{"formula": "orthorhombic MoNbTe2I2", "sg": "Imm2", "xc": "r2SCAN+rVV10", "unit cell volume (24 atoms) [Å³]": 677.3, "volume per atom [Å³]": 28.22}
{"formula": "orthorhombic PtRb2P2", "sg": "Cmcm", "xc": "DFT (PBE)", "volume of the unit cell (20 atoms) [Å³]": 599.6}
{"formula": "KMgH3", "sg": "Pm-3m", "xc": "SCAN", "volume of the unit cell [Å³]": 62.80, "number of atoms in the cell": 5}
{"formula": "monoclinic MoAs2", "sg": "C2/m", "xc": "DFT (PBE)", "volume of the conventional unit cell (12 atoms) [Å³]": 206.6, "volume per atom [Å³]": 17.22}
{"formula": "monoclinic Zn2LiF5", "sg": "C2/c", "xc": "r2SCAN meta-GGA", "conventional cell volume (Z = 4) [Å³]": 351.0, "volume per atom [Å³]": 10.97}
{"formula": "ideal β-cristobalite BeF2", "xc": "HSE06 hybrid DFT", "unit cell volume (Z = 8) [Å³]": 361.9}
{"formula": "CdO", "sg": "Fm-3m", "xc": "r2SCAN+rVV10", "cell volume (8 atoms) [Å³]": 104.4}
{"formula": "orthorhombic AlEu2SbO7", "sg": "Imma", "xc": "r2SCAN meta-GGA", "volume of the conventional unit cell [Å³]": 532.0, "number of formula units Z": 4}
{"formula": "rhombohedral Al2ScGeNO", "sg": "R-3m", "xc": "DFT (PBEsol)", "cell volume V (hexagonal axes, Z = 6) [Å³]": 497.9, "volume per atom [Å³]": 13.83}
{"formula": "orthorhombic Cu2Ca2AsSb", "sg": "Pmma", "xc": "DFT (PBEsol)", "cell volume [Å³]": 252.9, "number of formula units Z": 2, "volume per atom [Å³]": 21.08}
{"formula": "rhombohedral HfMgAs2", "sg": "R-3m", "xc": "r2SCAN meta-GGA", "volume of the unit cell (hexagonal axes, Z = 3) [Å³]": 246.3}
{"formula": "trigonal Ni2CaAs2", "sg": "P-3m1", "xc": "HSE06 hybrid DFT", "unit cell volume (Z = 1) [Å³]": 89.60, "volume per atom [Å³]": 17.92}